ZrTiAu2In4 (Cmmm, #65) by SOGGA -> volume of the conventional unit cell 307.0 Å³, number of formula units Z 2
YRh2GaSi (P4/nmm, #129) by HSE06 -> volume of the conventional unit cell (10 atoms) 168.2 Å³, volume per atom 16.82 Å³